Within r²SCAN, trigonal LiAgSiF₆ in #163 is found to have a main component Vzz of the EFG tensor at Si of 0.157 ×10²¹ V/m², an asymmetry parameter of the electric field gradient at Si of 0.00, a main component Vzz of the EFG tensor at F of 11.8 ×10²¹ V/m² and an asymmetry parameter of the electric field gradient at F of 0.25. tetragonal Sr₂Mn₂OSe₂F₂ in #139 was studied in r²SCAN, where its energy separation to the next valence band of the same spin equals 0.58 eV. Y3Si6N11 in P4bm was studied in r²SCAN, where its magnetization M equals 0.00 μB per atom. orthorhombic Ta₆Mo₅Sb in #71 was studied in r²SCAN, where its distance between the nearest tantalum and molybdenum atoms equals 2.75 Å and its distance between the nearest tantalum and antimony atoms equals 2.88 Å. Within r²SCAN, hexagonal HfRh₆Ge₃P in #187 is found to have a magnetization M of 0.00 μB per atom. Within r²SCAN+SOC, CsRbMnF6 in F-43m is found to have an orbital moment μL of Mn for spins parallel to the a axis of -0.017 Bohr magnetons. cubic Rb₂PbMgCl₆ in #225 was studied in r²SCAN+rVV10, where its ΔE(VB1–VB2) equals 0.55 eV. Within r²SCAN, triclinic RbHg(HF₂)F₄ in #2 is found to have a mh* (9° from c) of 2.0 m_e and a hole mass mh at 15° off the b-axis of 10 m_e. Within r²SCAN, hexagonal Ba₃LaAu₂Ga₆ in #191 is found to have a Ba 5d contribution to N(EF) in states per eV per Ba atom of 0.54, a La 5d contribution to N(EF) in states per eV per La atom of 1.23, a La 4f contribution to N(EF) in states per eV per La atom of 0.11, an Au 5d contribution to N(EF) in states per eV per Au atom of 0.090, a Ga 4s contribution to N(EF) in states per eV per Ga atom of 0.036 and a Ga 4p contribution to N(EF) in states per eV per Ga atom of 0.77. Mg at infinite dilution in hexagonal Er in #194 was studied in r²SCAN (remark: it replaces Er; 4f moments left out), where its solution energy referenced to the solute's elemental chemical potential equals 0.20 eV, its E_sol at the solubility limit equals 0.36 eV, its volume difference relative to the pure host equals -8.0 Å³ per solute atom and its solute magnetic moment equals 0.1 Bohr magnetons. rhombohedral Na₄ZnNp₃N₈ in #166 was studied in r²SCAN, where its hole effective density of states (Nv) at 300 K equals 2.1e+20 per cm³, its energy separation to the next valence band of the same spin equals 0.09 eV and its depth of the opposite-spin valence-band top below the VBM equals 0.07 eV. Within r²SCAN, monoclinic CrTa₁₇N₉ in #8 is found to have a maximum atomic magnetic moment μ_max of 2.29 Bohr magnetons and a ferromagnetic stabilization energy relative to the lowest competing magnetic order of -53 meV per magnetic atom. Within r²SCAN, YNi2Ge in R-3m is found to have a main component Vzz of the EFG tensor at Ge of 11.5 ×10²¹ V/m², an asymmetry parameter of the electric field gradient at Ge of 0.00, an abs(CQ) for Ge of 54.5 MHz and a maximum germanium nuclear quadrupole resonance (NQR) frequency of 9.09 MHz. orthorhombic RbVO(SO₄)₂ in #19 was studied in r²SCAN, where its energy above the hull (EAH) equals 0.0 meV per atom, its cohesive energy per atom equals 4.70 eV/atom and its ρ equals 3.07 g/cm3. Within r²SCAN, YPdGeSi in Cmcm (+0.5% biaxial strain in the (010) plane) is found to have a theoretical bandgap energy of 0.00 eV. Within r²SCAN+rVV10, monoclinic CsAuCl₄ in #15 (remark: without LO-TO splitting) is found to have a maximum zone-center phonon frequency (no LO-TO splitting) of 354 1/cm. tetragonal Ba₂Cu₂CoO₂Se₂ in #139 was studied in PBEsol, where its vt (polycrystal) equals 2.365 km s⁻¹ and its ΘD (elastic) equals 302.3 K. Within r²SCAN, CrB-type NdGa is found to have an ωp of 2.94 eV, a square root of the mean-square Fermi velocity of 3.29 ×10⁵ m/s, an electrical resistivity times electron MFP of 20.4 ×10⁻¹⁶ Ω m², a lowest plasma frequency ωp of 2.64 eV, a largest intraband plasma frequency of 3.47 eV and a product of resistivity and electron mean free path along the most favourable axis of 14.7 ×10⁻¹⁶ Ω m². Within r²SCAN, orthorhombic HfZrSn₄ in #38 is found to have a mean atomic volume of 22.9 Å³/atom. rhombohedral Sr₂Au₃Pb in #166 (lattice parameters set to Sr₂Au₃Ge values) was studied in optB88-vdW (remark: doubtful), where its D(E) averaged from about 0.2 eV below to about 0.2 eV above EF equals 0.388 states/eV per atom. In experiments on BiTeO4 (phase not stated), the static permittivity is 39 (ceramic, microwave frequency, sintered in oxygen). Within r²SCAN, monoclinic BiTeO₄ in #5 is found to have a static relative permittivity of 39.2. The V_Sb defect in monoclinic InAl₂Sb₃ in #9 (Wyckoff site 4a, x = 0.13, y = 0.09, z = 0.39) was studied in r²SCAN+rVV10 with HSE06 band edges, where its no-phonon line energy for electron trapping by the defect in charge state 0 equals 1.17 eV, its E_rel (e⁻ capture at q = 0) equals 0.28 eV, its average phonon energy ⟨ħω⟩ for electron trapping at a defect of charge 0 equals 16 meV, its classical barrier for nonradiative electron capture in the 0 charge state equals 0.72 eV, its PL peak position for radiative electron capture by the 0 charge state equals 0.90 eV and its spectral width of the emission at T = 300 K (e⁻ capture, initial q = 0) equals 0.29 eV. Within PBEsol, Sr2LiAuO4 in P4/mmm (remark: doubtful: two programs disagree under PBEsol) is found to have a hole effective mass mh* harmonically averaged over directions of 1.270 m_e. Within r²SCAN+rVV10, rhombohedral Ba₂Cu₂Si in #166 is found to have an electron population outside the atomic regions per formula unit of 0.19.